[r²SCAN+D3(BJ)-ATM] orthorhombic CCl₂F₃I (space group Cmce): unit cell volume (Z = 8) = 1185 Å³
[PBEsol] tetragonal Al₃PAs₂ (space group I4̄m2): unit cell volume (Z = 2) = 265.4 Å³
[PBE] orthorhombic Ca₂Ag₇ (space group Cmcm): cell volume V = 759.9 Å³, number of formula units Z = 4
[r2SCAN] tetragonal BaHg₂Tl₂ (space group P4₂/mnm): unit-cell volume = 609.6 Å³, number of atoms in the cell = 20
[optB86b-vdW] triclinic Ag₂AlGaS₂Te₂ (space group P1): unit cell volume (8 atoms) = 204.8 Å³
[MACE-MPA-0 (machine-learned potential)] fluorite-type AuGa₂: unit-cell volume = 238.9 Å³, number of atoms in the cell = 12
[r2SCAN] cubic Ti₆Al₂O (space group Fm3̄m): unit cell volume = 539.6 Å³, number of formula units Z = 4
[PET-OMat-S (machine-learned potential)] tetragonal Cs₂NaTaSe₄ (space group I4̄2m): unit cell volume = 592.0 Å³, number of atoms in the cell = 16
[r²SCAN+U] Cu2ZnTi2Ta2O12 (space group Pnn2): cell volume (38 atoms) = 415.0 Å³
[HSE06] tetragonal Zr₄MoGa₃ (space group I4/mcm): conventional cell volume = 598.0 Å³, number of formula units Z = 4
[SCAN+rVV10] 1T-hafnium ditelluride (space group P3̄m1): unit cell volume = 91.66 Å³, number of formula units Z = 1
[r2SCAN] rhombohedral YMg₃Hf₁₂C₄N₁₂ (space group R3̄m): unit cell volume (hexagonal axes) = 1129 Å³, number of atoms in the cell = 96